Computed values

r2SCAN predicts that Y3PdIn2Al3 in P-62m has an energy above hull (E_hull) of 0.0 meV per atom, an energy of cohesion of 4.28 eV atom⁻¹, a density of states at the Fermi energy of 0.28 per eV per atom, an unrenormalised electronic heat capacity coefficient of 6.03 mJ/(mol K²) and a calculated density of 5.76 g cm⁻³.

r2SCAN predicts that V5Ga in Cmmm has an energy above hull (E_hull) of 25 meV per atom, an energy of cohesion of 4.53 eV atom⁻¹, a density of states at the Fermi energy of 0.80 per eV per atom, an unrenormalised electronic heat capacity coefficient of 11.34 mJ/(mol K²) and a calculated density of 6.55 g cm⁻³.

r2SCAN+U gives BaCoOsO6 in P312 a constant-volume heat capacity at 50 K of 34.2 J/(mol K), a constant-volume heat capacity at 100 K of 69.3 J/(mol K), a constant-volume heat capacity at 200 K of 128.7 J/(mol K), a constant-volume heat capacity at 298 K of 165.6 J/(mol K), a constant-volume heat capacity at 600 K of 206.1 J/(mol K) and a constant-volume heat capacity at 1000 K of 217.8 J/(mol K).

r2SCAN+rVV10 gives Fr6I2Cl3 in C2/m an energy above hull (E_hull) of 76 meV per atom, a density of states at the Fermi energy of 0.13 per eV per atom, an unrenormalised electronic heat capacity coefficient of 3.4 mJ/(mol K²), a calculated density of 4.65 g cm⁻³ and an E_form (SOC) of -1.792 eV atom⁻¹.

PET-OMAD-S (machine-learned potential) gives TlAlPAs in R3m an entropy at 298.15 K of 132.32 J/(mol K).

r2SCAN gives La6NiRu2 in C2/m an energy above hull (E_hull) of 41 meV per atom, an energy of cohesion of 4.78 eV atom⁻¹, a density of states at the Fermi energy of 0.85 per eV per atom, an unrenormalised electronic heat capacity coefficient of 18.09 mJ/(mol K²) and a calculated density of 6.44 g cm⁻³.

r2SCAN gives Mn2Ni3Rh3 in Pmmm an energy above hull (E_hull) of 37 meV per atom, an energy of cohesion of 4.77 eV atom⁻¹, a density of states at the Fermi energy of 0.85 per eV per atom, an unrenormalised electronic heat capacity coefficient of 16.08 mJ/(mol K²) and a calculated density of 9.82 g cm⁻³.

PBEsol gives LuInN2 in I4_1/amd an entropy at 298.15 K of 99.12 J/(mol K).

r2SCAN predicts that Li2TaNbO4 in P-6m2 has a constant-volume heat capacity at 50 K of 8.8 J/(mol K), a constant-volume heat capacity at 100 K of 40.8 J/(mol K), a constant-volume heat capacity at 200 K of 111.2 J/(mol K), a constant-volume heat capacity at 298 K of 148.8 J/(mol K), a constant-volume heat capacity at 600 K of 184.8 J/(mol K) and a constant-volume heat capacity at 1000 K of 193.6 J/(mol K).

a learned potential, harmonic, on a structure that the potential relaxed and DFT didn't gives Zr2Te in Pnma (element: Te) an edge ratio ν_high/ν_low of the lowest-lying vibrational band gap predicted by an ML potential (1 for a gapless spectrum) of 1, a vibrational zero-point energy calculated with a machine learning force field of 28.1 meV per atom, a MLIP vibrational entropy S_vib at 298 K of 105.3 J/(mol K), a MLIP-predicted mean tellurium phonon frequency of 145 cm-1 and a 1D u_rms (Te, 298 K, ML potential) of 0.071 Å.

PBEsol+DMFT gives Nb3CoAl3Ga2 in P-62m (fixed Nb3CoAl3Si2 cell) an electronic specific heat coefficient of 35.883 mJ/(mol K²).

r2SCAN+rVV10 gives BaCu2SiSe3S in P1 a 50 K vibrational entropy of 56.8 J/(mol K), a 100 K vibrational entropy of 129.6 J/(mol K), a 200 K vibrational entropy of 235.2 J/(mol K), a 298 K vibrational entropy of 307.2 J/(mol K), a 600 K vibrational entropy of 440.8 J/(mol K) and a 1000 K vibrational entropy of 540.8 J/(mol K).

r2SCAN+rVV10 gives ZrNbS4 in P2/m an energy above hull (E_hull) of 72 meV per atom, an energy of cohesion of 5.62 eV atom⁻¹, a density of states at the Fermi energy of 0.39 per eV per atom, an unrenormalised electronic heat capacity coefficient of 5.52 mJ/(mol K²) and a calculated density of 4.02 g cm⁻³.

r2SCAN predicts that Li3ScTi2Se6 in C2/m has an energy above hull (E_hull) of 24 meV per atom, an energy of cohesion of 4.31 eV atom⁻¹, a density of states at the Fermi energy of 0.09 per eV per atom, an unrenormalised electronic heat capacity coefficient of 2.5 mJ/(mol K²) and a calculated density of 4.48 g cm⁻³.

PBEsol+DMFT gives CrIr2Zn in P4/mmm an electronic specific heat coefficient of 7.748 mJ/(mol K²).

PBEsol+DMFT gives Co3Cu2Ni in C2/m (fixed Co3Cu2Al cell) an electronic specific heat coefficient of 125.10 mJ/(mol K²).

r2SCAN gives MnPd4Pt in P2/m an energy above hull (E_hull) of 28 meV per atom, an energy of cohesion of 4.49 eV atom⁻¹, a density of states at the Fermi energy of 1.14 per eV per atom, an unrenormalised electronic heat capacity coefficient of 16.14 mJ/(mol K²), a calculated density of 12.54 g cm⁻³ and an E_form (SOC) of -0.263 eV atom⁻¹.

PBEsol+DMFT gives Ta2TiWCo8 in P-4m2 (at 8 GPa) an electronic specific heat coefficient of 74.10 mJ/(mol K²).

PBEsol+DMFT predicts that NbRuIr2 in P4/mmm has an electronic specific heat coefficient of 7.100 mJ/(mol K²).

r2SCAN gives La7Zn in Fm-3m an energy above hull (E_hull) of 75 meV per atom, an energy of cohesion of 3.64 eV atom⁻¹, a density of states at the Fermi energy of 1.05 per eV per atom, an unrenormalised electronic heat capacity coefficient of 19.76 mJ/(mol K²) and a calculated density of 6.53 g cm⁻³.

r2SCAN predicts that Co3PtAl4 in P4/mmm has an energy above hull (E_hull) of 2 meV per atom, an energy of cohesion of 4.96 eV atom⁻¹, a density of states at the Fermi energy of 0.22 per eV per atom, an unrenormalised electronic heat capacity coefficient of 4.16 mJ/(mol K²), a calculated density of 8.10 g cm⁻³ and an E_form (SOC) of -0.673 eV atom⁻¹.

r2SCAN predicts that NiPt3Sn in Pnma has an energy above hull (E_hull) of 41 meV per atom, an energy of cohesion of 5.28 eV atom⁻¹, a density of states at the Fermi energy of 0.60 per eV per atom, an unrenormalised electronic heat capacity coefficient of 7.05 mJ/(mol K²), a calculated density of 16.46 g cm⁻³ and an E_form (SOC) of -0.258 eV atom⁻¹.

r2SCAN predicts that La3Rh3Ga in Cmcm has an energy above hull (E_hull) of 39 meV per atom, an energy of cohesion of 5.23 eV atom⁻¹, a density of states at the Fermi energy of 0.47 per eV per atom, an unrenormalised electronic heat capacity coefficient of 7.77 mJ/(mol K²) and a calculated density of 8.32 g cm⁻³.

PBEsol+DMFT gives BaPt3Ni2 in P6/mmm an electronic specific heat coefficient of 23.388 mJ/(mol K²).